First-principles data

r2SCAN+rVV10 gives SrGe7N10 [Pc] a unit cell volume (Z = 2) of 496.4 Å³. r2SCAN meta-GGA predicts that Sr₃Mg₂ [#127] has a cell volume (Z = 2) of 427.1 Å³. DFT (PBEsol) gives Hf₄ZnGaO₂ [#187] a unit-cell volume (Z = 1) of 121.1 Å³. DFT (PBEsol) gives WP2 [C2/m] a conventional cell volume of 173.5 Å³ and a number of atoms in the cell of 12.